Simulation summary

When orthorhombic YNiCu intermetallic in Pmma is calculated with DFT (r2SCAN), the mean Bader charge (Y) is 1.70 e, the mean Bader charge (Ni) is -0.95 e and the mean Bader charge (Cu) is -0.75 e.

We ran r2SCAN with HSE06 band edges on a native beryllium interstitial in tetragonal Be₄Te₃Se in P4̄m2 (remark: further charges may be stable) and found that its zero phonon line (hole capture at charge +1) is 1.36 eV, its relaxation energy (hole capture at charge +1) is 0.36 eV, its emission peak if radiative (hole capture at charge +1) is 1.00 eV and its emission width at 300 K (hole capture at charge +1) is 0.34 eV.

We ran r2SCAN+U on monoclinic iron(II) fluoride in C2/m and found that its energy above hull is 39 meV/atom and its density is 4.08 g/cm³. Measurements on FeF2 (rutile, P42/mnm) find a density of 4.28 g/cm³.

When a self-trapped hole (STH) in orthorhombic Cd₂GeP₄ in Pnma is calculated with DFT (r2SCAN) (remark: no self-trapped carrier was found), the trapping energy is 0.00 eV.

We ran r2SCAN+rVV10 on Sr6PN in C2/m and found that its calculated band gap is 0.00 eV.

When cubic Mo₃Ru intermetallic in Pm3̄n is calculated with DFT (r2SCAN), the volume is 15.2 Å³/atom.

We ran PET-OMat-S (machine-learned potential) on triclinic lanthanum indium gallium oxide La₄InGa₃O₁₂ in P1̄ and found that its shear modulus (Hill average) is 64.98 GPa, its Young's modulus (Hill average) is 170.2 GPa, its Poisson's ratio (Hill average) is 0.310, its longitudinal speed of sound in a polycrystal is 5.837 km/s, its transverse speed of sound in a polycrystal is 3.065 km/s and its elastic Debye temperature is 435.6 K.

When conduction electrons in orthorhombic PdCaP₂O₇ in Imma is calculated with HSE06 + SOC, the highest power factor over relaxation time (300 K) is 6.8 ×10¹⁰ W/(m K² s), the highest power factor over relaxation time (600 K) is 8.1 ×10¹⁰ W/(m K² s) and the highest power factor over relaxation time (900 K) is 7.4 ×10¹⁰ W/(m K² s).